Calculated properties

zinc-blende GeSi (space group F-43m) by HSE06+D3 => average volume per atom 21 Å3/atom
Sr2Ni3IrAs4 (space group P-4m2) by DFT (r2SCAN) => average volume per atom 18 Å3/atom